Computed values

Q: What does r2SCAN meta-GGA give for Co6ScAs4 (P-6m2)?
A: The cell volume is 141.9 Å³ and the number of formula units Z is 1.

Q: What does HSE06 hybrid DFT give for LaSbSiO6 (P21/c)?
A: The unit cell volume (36 atoms) is 492.8 Å³.

Q: What does PET-OMat-S (machine-learned potential) give for Ni2TaAl (P4/mmm)?
A: The volume of the conventional unit cell is 52.50 Å³ and the number of formula units Z is 1.

Q: What does optPBE-vdW give for In2Cu2NiPdZr2 (P-4m2)?
A: The volume of the conventional unit cell is 136.1 Å³ and the number of formula units Z is 1.

Task: estimate the HSE06 hybrid DFT result for CoMnCsCl6 (P312).
Answer: cell volume (9 atoms) 269.3 Å³

Task: estimate the PBE+D3(BJ) result for MoW3Se8 (P-6m2).
Answer: unit-cell volume 238.0 Å³ and number of formula units Z 1

Task: estimate the SevenNet-0+D3(BJ) (machine-learned potential) result for SiGeN2O (Cc).
Answer: volume of the unit cell 256.9 Å³, number of formula units Z 4 and volume per atom 12.85 Å³

Q: What does DFT (PBEsol) give for Al4Cu3Ru (P4/mmm)?
A: The cell volume V (8 atoms) is 104.0 Å³ and the volume per atom is 12.99 Å³.

Q: What does rev-vdW-DF2 give for Cd4SSe2Te (P4mm)?
A: The cell volume V is 192.2 Å³ and the number of formula units Z is 1.

Task: estimate the r²SCAN+D4 result for VBa3Se5 (I4/mcm).
Answer: unit cell volume 1092 Å³ and number of atoms in the cell 36

Q: What does r2SCAN meta-GGA give for TiSmO2N (Pmc21)?
A: The unit cell volume (40 atoms) is 471.6 Å³.

Q: What does PBE+U give for KMgFeF6 (Imma)?
A: The unit cell volume is 562.7 Å³, the number of formula units Z is 4 and the volume per atom is 15.63 Å³.

Q: What does r²SCAN+rVV10 give for InFrO2 (I-42d)?
A: The unit cell volume is 341.9 Å³, the number of atoms in the cell is 16 and the volume per atom is 21.37 Å³.

Task: estimate the r2SCAN meta-GGA result for TaMnAsO2 (Cmcm).
Answer: unit cell volume (Z = 4) 330.0 Å³

Task: estimate the DFT (PBEsol) result for InNbO4 (P-1).
Answer: volume of the unit cell 275.9 Å³ and number of atoms in the cell 24

Q: What does optB86b-vdW give for tantalum triselenide (P21/m)?
A: The unit cell volume (16 atoms) is 348.8 Å³ and the volume per atom is 21.80 Å³.